Computed values

crystal & space group & method & change in cohesive energy on going from DFT to diffusion QMC [eV/atom] \\
\hline
Li$_6$O(AsO$_4$)Br & F$\bar{4}$3m & diffusion Monte Carlo on cohesion (with LDA's fixed nodes, against r2SCAN) & 0.06 \\
alpha-AlF$_3$ & R$\bar{3}$c & diffusion Monte Carlo on cohesion (with LDA's fixed nodes, against r2SCAN) & 0.02 \\
YAlCO & P6$_3$mc & diffusion Monte Carlo on cohesion (with LDA's fixed nodes, against r2SCAN) & 0.06 \\
Ca$_2$MgO$_3$ & P$\bar{3}$m1 & diffusion Monte Carlo on cohesion (with LDA's fixed nodes, against r2SCAN) & -0.18 \\
Ca(PF$_6$)$_2$ & P$\bar{4}$m2 & diffusion Monte Carlo on cohesion (with LDA's fixed nodes, against r2SCAN+rVV10) & -0.07 \\